Simulation summary

r²SCAN run on V5Si2As (I4/mcm) finished: total magnetic moment = 0.00 μB per formula unit
r²SCAN run on Ta3In (Pm-3n) finished: magnetic moment = 0.00 μB/formula unit